Computed values

Crystal  Space group  Case  Functional  Result
cubic FeGaRhRu  F4̄3m, No. 216  Mn_Ru, on 1 of 8 sublattice sites  DFT (PBEsol)  density of states within about 0.4 eV of the Fermi level 0.713 states/eV per atom; spin polarisation near the Fermi level 27.11 %; net spin moment of the cell 33.93 μB; largest spin moment on one atom 3.064 μB
TmTh2Pt2AgSn3  P3m1  temperature: 300, carriers: holes, doping: 19  AMSET in r2SCAN  mobility of holes at 300 K by AMSET 492 cm²/(V s); Seebeck coefficient with 10¹⁹ holes per cm³ at 300 K by AMSET 312 μV/K; peak power factor with holes at 300 K by AMSET 74.2 μW/(cm K²)
tetragonal Cs₃H₄KPt₂  P4̄m2, No. 115  -  MGGAC  hole mass (harmonic mean over directions) 2.864 m_e
orthorhombic Ga₉In₂Sr₃  Immm, No. 71  -  DFT (r2SCAN)  plasma frequency 4.65 eV; rms Fermi velocity 7.50 ×10⁵ m/s; resistivity times mean free path 18.2 ×10⁻¹⁶ Ω m²; lowest plasma frequency 4.23 eV; highest plasma frequency 4.99 eV; resistivity times mean free path along best axis 16.9 ×10⁻¹⁶ Ω m²